DFT results

Mg5InSn4 (space group P4/mmm) by DFT-r2SCAN => worst-axis resistivity scaling figure of merit ρ_0 × λ 8.79 ×10⁻¹⁶ Ω m²
Hf2GaSb3 (space group P-4m2) by DFT-r2SCAN => worst-axis resistivity scaling figure of merit ρ_0 × λ 74.9 ×10⁻¹⁶ Ω m²
CuTi4S8 (space group R-3m) by DFT-r2SCAN => worst-axis resistivity scaling figure of merit ρ_0 × λ 160 ×10⁻¹⁶ Ω m²
Ni7IrZn4 (space group P-1) by DFT-r2SCAN => worst-axis resistivity scaling figure of merit ρ_0 × λ 17.1 ×10⁻¹⁶ Ω m²
Ti8Si2C3N3 (space group P-3m1) by DFT-r2SCAN => worst-axis resistivity scaling figure of merit ρ_0 × λ 49.6 ×10⁻¹⁶ Ω m²
La8Ir4Ag (space group C2/m) by DFT-r2SCAN => worst-axis resistivity scaling figure of merit ρ_0 × λ 37.5 ×10⁻¹⁶ Ω m²
Zr5In4Ga (space group P4/mmm) by DFT-r2SCAN => worst-axis resistivity scaling figure of merit ρ_0 × λ 54.6 ×10⁻¹⁶ Ω m²
Ag3Au2Zn2 (space group Immm) by DFT-r2SCAN => worst-axis resistivity scaling figure of merit ρ_0 × λ 11.2 ×10⁻¹⁶ Ω m²
CeCu2Al3 (space group P6/mmm) by DFT-r2SCAN => worst-axis resistivity scaling figure of merit ρ_0 × λ 22.9 ×10⁻¹⁶ Ω m², spin polarization of the current -27 %
Fe6GaAl (space group P4/mmm) by DFT-r2SCAN => worst-axis resistivity scaling figure of merit ρ_0 × λ 18.4 ×10⁻¹⁶ Ω m², spin polarization of the current 23 %
V2Ru3Ga (space group P4/mmm) by DFT-r2SCAN => worst-axis resistivity scaling figure of merit ρ_0 × λ 79.8 ×10⁻¹⁶ Ω m², spin polarization of the current 15 %
Pd3Pt2In (space group P21/m) by DFT-r2SCAN => worst-axis resistivity scaling figure of merit ρ_0 × λ 12.4 ×10⁻¹⁶ Ω m²
Ba5Sr2In5 (space group R-3m) by DFT-r2SCAN => worst-axis resistivity scaling figure of merit ρ_0 × λ 52.5 ×10⁻¹⁶ Ω m²
La6Ag2Au (space group P-3m1) by DFT-r2SCAN => worst-axis resistivity scaling figure of merit ρ_0 × λ 21.3 ×10⁻¹⁶ Ω m²
Zr2Cr4Zn3C3 (space group C2/c) by DFT-r2SCAN => worst-axis resistivity scaling figure of merit ρ_0 × λ 48.4 ×10⁻¹⁶ Ω m²
Hf2IrZn (space group P4/mmm) by DFT-r2SCAN => worst-axis resistivity scaling figure of merit ρ_0 × λ 19.0 ×10⁻¹⁶ Ω m²
Ba2Ag6In (space group P-3m1) by DFT-r2SCAN => worst-axis resistivity scaling figure of merit ρ_0 × λ 21.4 ×10⁻¹⁶ Ω m²
La4Sb3Te (space group I4/mmm) by r2SCAN+rVV10 => worst-axis resistivity scaling figure of merit ρ_0 × λ 39.0 ×10⁻¹⁶ Ω m²
V4CoIr4 (space group I4/mmm) by DFT-r2SCAN => worst-axis resistivity scaling figure of merit ρ_0 × λ 17.3 ×10⁻¹⁶ Ω m²
YNi5P2 (space group Immm) by DFT-r2SCAN => worst-axis resistivity scaling figure of merit ρ_0 × λ 17.1 ×10⁻¹⁶ Ω m², spin polarization of the current 36 %
AgAu2Al2 (space group P4/mbm) by DFT-r2SCAN => worst-axis resistivity scaling figure of merit ρ_0 × λ 14.4 ×10⁻¹⁶ Ω m²
K3Au5In (space group Imma) by DFT-r2SCAN => worst-axis resistivity scaling figure of merit ρ_0 × λ 52.0 ×10⁻¹⁶ Ω m²
ScZr5Ni6 (space group Immm) by DFT-r2SCAN => worst-axis resistivity scaling figure of merit ρ_0 × λ 17.5 ×10⁻¹⁶ Ω m²
La4SiPTe2 (space group P2/m) by r2SCAN+rVV10 => worst-axis resistivity scaling figure of merit ρ_0 × λ 36.0 ×10⁻¹⁶ Ω m²